At the r2SCAN level, UAs2 (Pnma) shows a total magnetic moment per formula unit of 2.05 μB.
At the r2SCAN level, Fe4Ni5Pt2 (C2/m) shows a total magnetic moment per formula unit of 16.20 μB.
According to r2SCAN, CrFe2Zn (Cmmm) has a total spin moment per formula unit of 4.59 μB.
According to PBE, Ca3Pb (Pm-3m) has a total magnetic moment of 0.00 μB/formula unit.
At the PBEsol level, AlCo3Ge2 (P6/mmm) shows a net moment of 0.23 μB/formula unit.
According to PBEsol, MnSnSb2O8 (Cmmm) (remark: not the ground state) has a total magnetic moment of 4.70 μB per formula unit.
According to r2SCAN, C11b NbSi2 (I4/mmm) has a total spin moment of 0.00 μB/formula unit.
At the r2SCAN level, BaCrSe2 (Pmmn) (remark: the magnetic order is undecided) shows a magnetic moment per formula unit of 4.0 μB.
According to PBEsol+SOC, PuRu3C (Pm-3m) (remark: other calculations of this phase find no net moment) has a total spin moment of 3.47 μB/formula unit.
According to PBEsol, KNaNiF4 (I4mm) (remark: another spin order may be lower) has a net magnetisation of 2.00 μB per formula unit.
According to r2SCAN, CaFe2Ni3 (P6/mmm) has a total magnetic moment of 7.47 μB/formula unit.
According to HSE06, Li2HgSiSe4 (I-42m) has a net magnetisation of 0.00 μB per formula unit.
At the r2SCAN level, TaVSe5 (I4mm) (remark: another spin order may be lower) shows a total spin moment of 0.88 μB/formula unit.
According to r2SCAN+rVV10, Cd5Se4S (P3m1) has a net moment of 0.00 μB/formula unit.
At the r2SCAN+rVV10 level, CdBrCl (P6_3mc) shows a total magnetic moment of 0.00 μB/formula unit.
At the r2SCAN level, CdZn2S3 (Cmc21) shows a net moment per formula unit of 0.00 μB.
According to r2SCAN, MoAl3 (P6_3/mmc) has a net moment m per formula unit of 0.00 μ_B.
At the r2SCAN+U+rVV10 level, KMgCrBr6 (P-31c) shows a total spin moment of 3.00 μB per formula unit.
According to r2SCAN, Y2Cu2O5 (I4_1/amd) has a net moment m per formula unit of 0.00 μ_B.
At the PBEsol level, Ho5Tl2Sb2 (Cmce) (remark: 4f moments left out) shows a magnetic moment of 0.00 μB per formula unit.
At the r2SCAN level, Cs3RbNi2O4 (Amm2) (remark: another spin order may be lower) shows a total magnetic moment of 4.0 μB/formula unit.
According to r2SCAN+rVV10, KV2OF5 (Imma) has a total magnetic moment of 4.00 μB/formula unit.
At the r2SCAN+rVV10 level, ThNCl (P4/nmm) shows a net moment per formula unit of 0.00 μB.
According to PBEsol, CrMo2Rh6Pt3 (C2/m) (remark: another spin order may be lower) has a net moment of 3.00 μB/formula unit.